Calculated properties

GGA-PBEsol run on LaCuO3 in R-3c finished: unit cell volume (hexagonal axes) = 338.1 Å³, number of atoms in the cell = 30, volume per atom = 11.27 Å³
PET-OMat-S (machine-learned potential) run on CoCuAl3 in I4mm finished: cell volume V = 133.3 Å³, number of formula units Z = 2, volume per atom = 13.33 Å³